DFT results

- rhombohedral AsPS₃ (R3m, No. 160): an independent-particle absorption spectrum (r2SCAN+rVV10, shifted to HSE06's gap) maximum theoretical power conversion efficiency (PCE) of a solar absorber layer 50 nm thick 27.4 %, optical anisotropy Δn (589 nm) 1.623, refractive index at 589 nm 6.36, calculated energy of the absorption threshold above the fundamental gap 0.09 eV
- orthorhombic Ge₂S₇Sr₇Te₂ (Pmn2₁, No. 31): r2SCAN with independent particles and HSE06's gap maximum theoretical power conversion efficiency (PCE) of a solar absorber layer 50 nm thick 21.9 %
- orthorhombic GeSSrTe (Pmn2₁, No. 31): r2SCAN with independent particles and HSE06's gap maximum theoretical power conversion efficiency (PCE) of a solar absorber layer 50 nm thick 27.9 %